Computed values

| compound | space group | method | result |
|---|---|---|---|
| RuOF | P41212, No. 92 | r²SCAN | position of the reflectivity dip 610 nm; reflectance at the dip 28 % |
| ScOBr | Pmmn | r2SCAN+rVV10 and r2SCAN | hole Fröhlich coupling constant 3.51; hole polaron binding energy 205 meV; average LO phonon energy 56 meV |